Computed values

Within r²SCAN+rVV10, B2 RuAl (space group Pm-3m) is found to have a volume of the conventional unit cell (Z = 1) of 26.45 Å³.
thallium bismuth telluride (TlBiTe2) (space group R-3m, No. 166) was studied in RPBE, where its volume of the conventional unit cell (hexagonal axes) equals 460.3 Å³ and its number of formula units Z equals 3.